{"formula": "C₃H₆KNO₅", "sg": "#14", "xc": "r²SCAN+rVV10", "band gap pressure coefficient [meV/GPa]": -51.0, "calculated band-gap deformation potential dE_g/d ln V [eV]": 1.27, "calculated volume deformation potential of the minimum direct band gap [eV]": 1.19, "incompressibility K [GPa]": 24.9}
{"formula": "Sc₄TiO₈", "sg": "#38", "xc": "DFT-LDA", "total magnetic moment per atom [μB/atom]": 0.0}
{"formula": "CdS0.6875Te0.3125/Hg0.125Cd0.6875Mg0.1875Se on CdS0.125Se0.875(001)", "xc": "HSE06 + spin-orbit coupling", "E_c(second layer) - E_c(first layer) [eV]": -0.151, "E_v(first layer) - E_v(second layer) [eV]": 0.322, "calculated E_g(first layer) [eV]": 1.306, "calculated E_g(second layer) [eV]": 1.476}
{"formula": "C17H17NO4Zn", "sg": "C2", "xc": "r²SCAN+rVV10", "hole mass along the b-axis [m₀]": 2.7, "m_h* along c [m₀]": 2.9}
{"formula": "ordered Na₀.₇₅Li₀.₂₅F", "sg": "#65", "xc": "r²SCAN", "E_above_hull [meV/atom]": 38, "cohesion energy [eV atom⁻¹]": 4.01, "density ρ [g/cm³]": 2.83}
{"formula": "ScO", "sg": "#166", "xc": "r²SCAN", "elastic stiffness constant C11 [GPa]": 206, "elastic stiffness constant C12 [GPa]": 77.4, "elastic stiffness constant C13 [GPa]": 99.6, "elastic stiffness constant C33 [GPa]": 330, "elastic stiffness constant C44 [GPa]": 54.6, "elastic stiffness constant C14 [GPa]": -7.6}
{"formula": "Ni₂FeTe₃", "sg": "#11", "xc": "r²SCAN+rVV10", "elastic stiffness constant C11 [GPa]": 44.8, "elastic stiffness constant C12 [GPa]": 27.3, "elastic stiffness constant C13 [GPa]": 26.8, "elastic stiffness constant C22 [GPa]": 84.5, "elastic stiffness constant C23 [GPa]": 25.1, "elastic stiffness constant C33 [GPa]": 84.3}
{"formula": "IrAuIn₂", "sg": "#47", "xc": "HSE", "calculated E_g [eV]": 0.0}
{"formula": "Ba₂ZnGe₃", "sg": "#194", "xc": "r²SCAN", "ρλ along the worst axis [×10⁻¹⁶ Ω m²]": 305}
{"formula": "Hg₀.₆₂₉Cd₀.₃₇₁Te", "sg": "#216", "case": "random solid solution", "xc": "r²SCAN+rVV10", "mean separation between nearest-neighbor mercury and tellurium atoms [Å]": 2.83, "mean separation between nearest-neighbor cadmium and tellurium atoms [Å]": 2.82}
{"formula": "C₇H₅N₃OS", "sg": "#14", "xc": "r²SCAN+rVV10", "oxygen electric field gradient (V_zz) [×10²¹ V/m²]": 14.0, "η of the EFG at O": 0.22, "absolute value of the nuclear quadrupole coupling constant of oxygen [MHz]": 8.67, "O NQR frequency ν_NQR (highest line) [MHz]": 2.58, "sulfur electric field gradient (V_zz) [×10²¹ V/m²]": 21.2, "η of the EFG at S": 0.65}
{"formula": "PaCo₂SiC", "sg": "#63", "xc": "r²SCAN", "shortest Co–C distance [Å]": 1.84, "shortest Co–Si distance [Å]": 2.33, "shortest Pa–C distance [Å]": 2.54}